Calculated properties

r2SCAN+rVV10 run on Al2SeS2 (space group I41md, tetragonal) finished: isochoric heat capacity CV at T = 50 K = 26.5 J/(mol K), isochoric heat capacity CV at T = 100 K = 54.0 J/(mol K), isochoric heat capacity CV at T = 200 K = 90.0 J/(mol K), isochoric heat capacity CV at T = 298 K = 106.0 J/(mol K), isochoric heat capacity CV at T = 600 K = 119.5 J/(mol K), isochoric heat capacity CV at T = 1000 K = 123.0 J/(mol K)
r2SCAN+rVV10 run on BaCa4Se5 (space group C2/m) finished: isochoric heat capacity CV at T = 50 K = 87 J/(mol K), isochoric heat capacity CV at T = 100 K = 178 J/(mol K), isochoric heat capacity CV at T = 200 K = 228 J/(mol K), isochoric heat capacity CV at T = 298 K = 239 J/(mol K), isochoric heat capacity CV at T = 600 K = 247 J/(mol K), isochoric heat capacity CV at T = 1000 K = 248 J/(mol K)
r2SCAN run on NbLi5O5 (space group C2/c, monoclinic) finished: isochoric heat capacity CV at T = 50 K = 15 J/(mol K), isochoric heat capacity CV at T = 100 K = 60 J/(mol K), isochoric heat capacity CV at T = 200 K = 151 J/(mol K), isochoric heat capacity CV at T = 298 K = 200 J/(mol K), isochoric heat capacity CV at T = 600 K = 252 J/(mol K), isochoric heat capacity CV at T = 1000 K = 266 J/(mol K)
r2SCAN run on Sm2OSeF2 (space group P63/m, hexagonal) finished: isochoric heat capacity CV at T = 50 K = 30.0 J/(mol K), isochoric heat capacity CV at T = 100 K = 73.2 J/(mol K), isochoric heat capacity CV at T = 200 K = 116.4 J/(mol K), isochoric heat capacity CV at T = 298 K = 132.0 J/(mol K), isochoric heat capacity CV at T = 600 K = 144.6 J/(mol K), isochoric heat capacity CV at T = 1000 K = 147.6 J/(mol K)
r2SCAN run on RhPtBaO6 (space group P312, trigonal) finished: isochoric heat capacity CV at T = 50 K = 36.9 J/(mol K), isochoric heat capacity CV at T = 100 K = 75.6 J/(mol K), isochoric heat capacity CV at T = 200 K = 136.8 J/(mol K), isochoric heat capacity CV at T = 298 K = 172.8 J/(mol K), isochoric heat capacity CV at T = 600 K = 208.8 J/(mol K), isochoric heat capacity CV at T = 1000 K = 218.7 J/(mol K)
r2SCAN run on Rb2CaCd2O4 (space group C2/m) finished: isochoric heat capacity CV at T = 50 K = 63.0 J/(mol K), isochoric heat capacity CV at T = 100 K = 119.7 J/(mol K), isochoric heat capacity CV at T = 200 K = 177.3 J/(mol K), isochoric heat capacity CV at T = 298 K = 199.8 J/(mol K), isochoric heat capacity CV at T = 600 K = 217.8 J/(mol K), isochoric heat capacity CV at T = 1000 K = 222.3 J/(mol K)
r2SCAN run on MnCu2Te2 (space group F-43m, cubic) finished: isochoric heat capacity CV at T = 50 K = 56.5 J/(mol K), isochoric heat capacity CV at T = 100 K = 97.0 J/(mol K), isochoric heat capacity CV at T = 200 K = 116.5 J/(mol K), isochoric heat capacity CV at T = 298 K = 121.0 J/(mol K), isochoric heat capacity CV at T = 600 K = 123.5 J/(mol K), isochoric heat capacity CV at T = 1000 K = 124.5 J/(mol K)
r2SCAN run on A15 Cr3Ge finished: isochoric heat capacity CV at T = 50 K = 12.8 J/(mol K), isochoric heat capacity CV at T = 100 K = 48.8 J/(mol K), isochoric heat capacity CV at T = 200 K = 81.6 J/(mol K), isochoric heat capacity CV at T = 298 K = 90.8 J/(mol K), isochoric heat capacity CV at T = 600 K = 97.6 J/(mol K), isochoric heat capacity CV at T = 1000 K = 98.8 J/(mol K)